- trigonal Sc<sub>2</sub>Rh<sub>12</sub>Si<sub>7</sub> in P-3: DFT-r2SCAN cell volume V 301.8 Å³, number of formula units Z 1, volume per atom 14.37 Å³
- monoclinic PdNi in C2/m: MACE-MPA-0 (machine-learned potential) cell volume V (Z = 4) 106.3 Å³
- hexagonal vanadium(III) nitride in P-62m: DFT (LDA) cell volume V 53.15 Å³, number of atoms in the cell 6, volume per atom 8.858 Å³
- Tl2ZrBr6 in R-3: optB88-vdW cell volume V (hexagonal axes) 873.4 Å³, number of atoms in the cell 27
- tetragonal CrNi<sub>4</sub> in I4/m: revTPSS cell volume V (Z = 2) 104.3 Å³
- orthorhombic BaSrTiSnO<sub>6</sub> in Pmmm: LDA+U cell volume V (10 atoms) 128.1 Å³, volume per atom 12.81 Å³
- orthorhombic Ba<sub>3</sub>SeTe<sub>2</sub> in Immm: r2SCAN+rVV10+SOC cell volume V (Z = 2) 489.0 Å³, volume per atom 40.75 Å³
- HfCr2N3 in I4/mmm: LAK cell volume V (Z = 2) 124.5 Å³, volume per atom 10.38 Å³
- rhombohedral GaBN<sub>2</sub> in R3m: PET-OMAD-S (machine-learned potential) cell volume V (hexagonal axes) 102.8 Å³, number of formula units Z 3, volume per atom 8.568 Å³
- trigonal In<sub>3</sub>Ga<sub>2</sub>AlP<sub>6</sub> in P3m1: PET-MAD-S 1.6 (machine-learned potential) cell volume V 276.2 Å³, number of formula units Z 1
- tetragonal LaNiAs in I4<sub>1</sub>md: MACE-MPA-0 (machine-learned potential) cell volume V (12 atoms) 247.9 Å³
- cubic Ag<sub>4</sub>Cu<sub>4</sub>BiSb<sub>3</sub> in P-43m: HISS cell volume V (Z = 1) 240.0 Å³
- trigonal CsBa<sub>2</sub>Au<sub>5</sub>Sn in P3m1: DFT-PBE cell volume V (Z = 1) 291.0 Å³
- Ti3SnH in Pm-3m: BEEF-vdW cell volume V 72.94 Å³, number of formula units Z 1
- rhombohedral ordered Cd<sub>0.4</sub>Mg<sub>0.6</sub>S<sub>0.2</sub>Te<sub>0.8</sub> in R3m: AM05 cell volume V (hexagonal axes, 30 atoms) 971.9 Å³
- monoclinic Gd<sub>7</sub>TmMo<sub>12</sub>O<sub>48</sub> in Cm: DFT-r2SCAN cell volume V 2341 Å³, number of formula units Z 2
- trigonal Ge<sub>2</sub>Si<sub>3</sub>C<sub>3</sub>Sn<sub>2</sub> in P3m1: rev-vdW-DF2 cell volume V (10 atoms) 164.4 Å³
- tetragonal ordered Si<sub>0.5</sub>Sn<sub>0.5</sub> in I-4m2: DFT-r2SCAN cell volume V (4 atoms) 86.16 Å³
- rhombohedral DySbTe<sub>3</sub> in R3m: HSE06+D3 cell volume V (hexagonal axes, Z = 3) 463.1 Å³
- monoclinic Pt<sub>2</sub>AgAu in P2/m: DFT-r2SCAN cell volume V (Z = 1) 64.58 Å³
- hexagonal Ca<sub>4</sub>Nb<sub>2</sub>O<sub>9</sub> in P6<sub>3</sub>/m: DFT-PBEsol cell volume V (Z = 2) 409.9 Å³
- ZrVCo in Amm2: DFT-r2SCAN cell volume V (24 atoms) 359.5 Å³, volume per atom 14.98 Å³
- monoclinic cesium bisulfide in P2<sub>1</sub>/m: DFT (LDA) cell volume V (6 atoms) 158.2 Å³, volume per atom 26.37 Å³
- aluminium: DFT-r2SCAN cell volume V (4 atoms) 63.39 Å³, volume per atom 15.85 Å³
- Nb3Te4 in P63/m: PET-MAD-S 1.6 (machine-learned potential) cell volume V 371.1 Å³, number of atoms in the cell 14
- tetragonal ordered Hg<sub>0.5</sub>Cd<sub>0.25</sub>Zn<sub>0.25</sub>Se in I-4: r2SCAN+rVV10 cell volume V 432.2 Å³, number of atoms in the cell 16
- rhombohedral BaPtZnIn in R3m: DFT-PBEsol cell volume V (hexagonal axes) 309.2 Å³, number of atoms in the cell 12
- orthorhombic aluminium(II) oxide in Imm2: DFT-PBEsol cell volume V 117.3 Å³, number of formula units Z 4
- orthorhombic TiWP in Pmmn: MACE-MPA-0 (machine-learned potential) cell volume V 90.12 Å³, number of atoms in the cell 6
- orthorhombic TlZnPdF<sub>6</sub> in Imma: DFT-r2SCAN cell volume V (Z = 4) 576.0 Å³
- rhombohedral Ta<sub>2</sub>Nb<sub>5</sub>Co<sub>6</sub> in R-3m: DFT-r2SCAN cell volume V (hexagonal axes, Z = 3) 549.6 Å³, volume per atom 14.09 Å³
- cubic HfCo<sub>2</sub>Zn in Fm-3m: DFT-r2SCAN cell volume V 217.0 Å³, number of formula units Z 4